Calculated properties

r2SCAN+rVV10 run on C7H7LaN2O8 (11-2) (P-1, No. 2), outermost layer H (out of H2O2), subsurface HO (out of H2O), H (out of H2O), H, HO2 (out of H2O2) and H finished: energy of occupied surface states above the valence band maximum = 0.29 eV, average surface stress (fxx + fyy)/2 (positive in tension) = 0.2 N/m
r2SCAN+U run on FeKRb2F6 (111) (Fm-3m, No. 225), outermost layer a half layer of K, subsurface Rb finished: energy of occupied surface states above the valence band maximum = 0.10 eV, average surface stress (fxx + fyy)/2 (positive in tension) = 0.5 N/m